| formula | space group | method | result |
|---|---|---|---|
| Au2P2S6 | C2/m, monoclinic | r2SCAN+rVV10 | C11 55.9 GPa; C12 21.4 GPa; C13 6.6 GPa; C22 129 GPa; C23 15.9 GPa; C33 30.2 GPa |
| Al6Au2Pd | Immm, orthorhombic | DFT-r2SCAN | C44 50.6 GPa; C55 31.1 GPa; C66 51.0 GPa |
| Ta2Tl4S11 | P-1, triclinic | r2SCAN+rVV10 | C45 -0.1 GPa; C46 0.1 GPa; C56 0.5 GPa |
| PtIrW | Imm2, orthorhombic | DFT-r2SCAN | C11 620 GPa; C12 263 GPa; C13 130 GPa; C22 516 GPa; C23 273 GPa; C33 538 GPa |
| Ru2CaO6 | P-31m, trigonal | DFT-r2SCAN | C11 241 GPa; C12 123 GPa; C13 71.2 GPa; C33 106 GPa; C44 46.2 GPa; C15 10.5 GPa |
| Zr3MgY2N6 | C2/m, monoclinic | DFT-r2SCAN | C46 4.7 GPa |
| FeCl2·2H2O | C2/m, monoclinic | r2SCAN+U+rVV10 | C11 35.3 GPa; C12 24.8 GPa; C13 23.6 GPa; C22 55.5 GPa; C23 27.6 GPa; C33 60.3 GPa |
| CdRb3B5O10 | P2_1/c, monoclinic | DFT-r2SCAN | C46 1.9 GPa |
| CoNiO3 | P-1, triclinic | r2SCAN+U | C45 -1.4 GPa; C46 1.4 GPa; C56 -3.2 GPa |
| Y3As2S | Immm, orthorhombic | DFT-r2SCAN | C11 162 GPa; C12 27.0 GPa; C13 69.5 GPa; C22 210 GPa; C23 26.8 GPa; C33 159 GPa |
| Al3AuZr2 | R-3m, rhombohedral | DFT-r2SCAN | C11 251 GPa; C12 65.1 GPa; C13 77.7 GPa; C33 265 GPa; C44 87.6 GPa; C14 -4.5 GPa |
| Sc6MnGa5 | Immm | DFT-r2SCAN | C44 63.2 GPa; C55 12.4 GPa; C66 73.4 GPa |
| NiTbGe3 | Cmmm, orthorhombic | DFT-r2SCAN | C11 198 GPa; C12 67.3 GPa; C13 49.2 GPa; C22 263 GPa; C23 52.5 GPa; C33 186 GPa |
| AgYLa4 | P4/mmm, tetragonal | DFT-r2SCAN | C11 59.3 GPa; C12 11.2 GPa; C13 24.1 GPa; C33 45.5 GPa; C44 28.4 GPa; C66 13.4 GPa |
| In3Mg6La2 | P-62m, hexagonal | DFT-r2SCAN | C11 59.6 GPa; C12 38.8 GPa; C13 28.2 GPa; C33 83.0 GPa; C44 24.9 GPa |
| Ti7P4 | C2/m, monoclinic | DFT-r2SCAN | C11 263 GPa; C12 111 GPa; C13 129 GPa; C22 244 GPa; C23 107 GPa; C33 244 GPa |
| CrNi2Se4 | Imma, orthorhombic | DFT-r2SCAN | C44 34.7 GPa; C55 32.5 GPa; C66 27.3 GPa |
| SrP7 | P2_1/c, monoclinic | DFT-r2SCAN | C44 24.8 GPa; C55 31.8 GPa; C66 31.9 GPa; C15 6.4 GPa; C25 6.2 GPa; C35 5.3 GPa |
| Ga2NiLa8 | C2/m, monoclinic | DFT-r2SCAN | C46 5.2 GPa |
| PbZrO3 | Imma | DFT-r2SCAN | C44 71.6 GPa; C55 69.4 GPa; C66 73.0 GPa |
| Pd5TaAs | P4/mmm, tetragonal | DFT-r2SCAN | C11 218 GPa; C12 163 GPa; C13 150 GPa; C33 214 GPa; C44 59.9 GPa; C66 58.5 GPa |
| In4Pd2NiSr | R-3m, rhombohedral | DFT-r2SCAN | C11 137 GPa; C12 62.4 GPa; C13 36.6 GPa; C33 77.3 GPa; C44 29.1 GPa; C14 -17.9 GPa |
| CuMgF5 | C2/c | DFT-r2SCAN | C11 203 GPa; C12 22.1 GPa; C13 68.3 GPa; C22 176 GPa; C23 49.1 GPa; C33 161 GPa |
| ordered Sr0.75Ca0.25S | Cmmm, orthorhombic | r2SCAN+rVV10 | C11 104 GPa; C12 19.5 GPa; C13 45.5 GPa; C22 130 GPa; C23 19.8 GPa; C33 103 GPa |
| niobium oxydiiodide | C2, monoclinic | r2SCAN+rVV10 | C46 -2.3 GPa |
| NiAgF3 | Cmcm, orthorhombic | r2SCAN+U | C11 146 GPa; C12 64.5 GPa; C13 62.5 GPa; C22 99.0 GPa; C23 87.3 GPa; C33 171 GPa |
| NbCr2MnO8 | Cmmm, orthorhombic | r2SCAN+U | C11 492 GPa; C12 15.7 GPa; C13 145 GPa; C22 436 GPa; C23 160 GPa; C33 478 GPa |
| thortveitite-type In2Ge2O7 | C2/m | DFT-r2SCAN | C46 5.0 GPa |
| In2Ag3Y4 | C2/m, monoclinic | DFT-r2SCAN | C44 36.0 GPa; C55 14.1 GPa; C66 31.4 GPa; C15 -3.9 GPa; C25 -3.0 GPa; C35 -4.9 GPa |
| ferrous dithionate | P-1, triclinic | r2SCAN+U | C11 109 GPa; C12 17.3 GPa; C13 22.4 GPa; C22 79.8 GPa; C23 8.8 GPa; C33 53.7 GPa |
| Au2BaGeSe2S2 | C2, monoclinic | r2SCAN+rVV10 and r2SCAN | C11 58.2 GPa; C12 24.3 GPa; C13 31.6 GPa; C22 48.2 GPa; C23 22.9 GPa; C33 69.9 GPa |
| Mn2Ti6Hf | C2/m, monoclinic | DFT-r2SCAN | C11 229 GPa; C12 74.5 GPa; C13 90.4 GPa; C22 276 GPa; C23 79.6 GPa; C33 222 GPa |